## TiGeO<sub>4</sub> (Cmmm)
DFT (r2SCAN) results
Ti root mean square displacement (1D RMSD) at 298 K: 0.064 Å
Ge root mean square displacement (1D RMSD) at 298 K: 0.054 Å
O root mean square displacement (1D RMSD) at 298 K: 0.065 Å

## VMn<sub>2</sub>Se<sub>6</sub> (C2/m)
r²SCAN+rVV10 results
Mn root mean square displacement (1D RMSD) at 298 K: 0.100 Å
V root mean square displacement (1D RMSD) at 298 K: 0.116 Å
Se root mean square displacement (1D RMSD) at 298 K: 0.103 Å

## BiRbS<sub>2</sub> (R-3m)
r²SCAN+rVV10 results
Rb root mean square displacement (1D RMSD) at 298 K: 0.131 Å
Bi root mean square displacement (1D RMSD) at 298 K: 0.113 Å
S root mean square displacement (1D RMSD) at 298 K: 0.111 Å

## FeK<sub>2</sub>F<sub>5</sub> (Pnma)
r²SCAN+U results
K root mean square displacement (1D RMSD) at 298 K: 0.136 Å
Fe root mean square displacement (1D RMSD) at 298 K: 0.093 Å
F root mean square displacement (1D RMSD) at 298 K: 0.147 Å

## Mn<sub>2</sub>CaAs<sub>2</sub> (P-3m1)
DFT (r2SCAN) results
Ca root mean square displacement (1D RMSD) at 298 K: 0.096 Å
Mn root mean square displacement (1D RMSD) at 298 K: 0.093 Å
As root mean square displacement (1D RMSD) at 298 K: 0.086 Å

## CrCa<sub>2</sub>SbO<sub>6</sub> (P2<sub>1</sub>/m)
r²SCAN+U results
Ca root mean square displacement (1D RMSD) at 298 K: 0.078 Å
Cr root mean square displacement (1D RMSD) at 298 K: 0.056 Å
Sb root mean square displacement (1D RMSD) at 298 K: 0.049 Å
O root mean square displacement (1D RMSD) at 298 K: 0.077 Å

## BaPtAs<sub>2</sub>O<sub>8</sub> (P-3)
DFT (r2SCAN) results
Ba root mean square displacement (1D RMSD) at 298 K: 0.105 Å
Pt root mean square displacement (1D RMSD) at 298 K: 0.065 Å
As root mean square displacement (1D RMSD) at 298 K: 0.074 Å
O root mean square displacement (1D RMSD) at 298 K: 0.104 Å

## ordered Hg<sub>0.5</sub>Zn<sub>0.5</sub>Te (P-4m2)
r²SCAN+rVV10 results
Hg root mean square displacement (1D RMSD) at 298 K: 0.172 Å
Zn root mean square displacement (1D RMSD) at 298 K: 0.141 Å
Te root mean square displacement (1D RMSD) at 298 K: 0.126 Å